Calculated properties

Calculations on Ag2GaSe2S [Cc] with DFT-HSE06 yield a theoretical band gap of 0.0 eV. Calculations on Sc4PtCu2Al [R-3m] with DFT-r2SCAN yield a theoretical band gap of 0.0 eV. With DFT-r2SCAN, we obtain for tetragonal PtRh4Co3 [P4/mmm] a theoretical band gap of 0.0 eV. With DFT-HSE06, we obtain for orthorhombic IrPTe [Pca2_1] a theoretical band gap of 1.4 eV. Calculations on tetragonal ZnMg6O7 [I4/mmm] (+1.6% biaxial strain in the (110) plane) with DFT-HSE06 yield a theoretical band gap of 4.5 eV. Calculations on monoclinic NaH2N [C2] with WC yield a theoretical band gap of 1.9 eV. With rVV10, we obtain for Pd5Cu3 [P4/mmm] (+2.25% shear strain between [100] and [001]) a theoretical band gap of 0.0 eV. Calculations on tetragonal ordered Ba0.5Sr0.5MgSi [P4mm] with DFT-HSE06 yield a theoretical band gap of 0.0 eV. Calculations on monoclinic AlNaF5 [C2/c] with DFT-HSE06 yield a theoretical band gap of 0.7 eV. With DFT-HSE06, we obtain for TbPdBi [F-43m] (remark: 4f levels left out) a theoretical band gap of 0.3 eV. With DFT-HSE06, we obtain for orthorhombic PbGe2Si5 [Pmm2] (at 8 GPa) a theoretical band gap of 0.2 eV. With DFT-HSE06, we obtain for RbAgTe [P63/mmc] a theoretical band gap of 1.4 eV. Calculations on orthorhombic lanthanum indate (on the r2SCAN structure) with DD-r²SCANH with spin-orbit coupling yield a theoretical band gap of 5.2 eV. Calculations on orthorhombic HfEr2S5 [Pnma] with DFT-HSE06 (remark: 4f levels left out) yield a theoretical band gap of 2.1 eV. With DFT-HSE06, we obtain for hexagonal Ta7PbO19 [P-6c2] a theoretical band gap of 0.0 eV. With DFT-HSE06, we obtain for hexagonal AlYCO [P6_3mc] a theoretical band gap of 2.2 eV.